Computed values

Calculations on tetragonal Ni2ThB2C (space group I4/mmm, tetragonal) with PBEsol+SOC yield a highest phonon energy ħω_max of 160 meV.
With PBEsol+SOC, we obtain for SrPtGe (space group P213) a highest phonon energy ħω_max of 32 meV.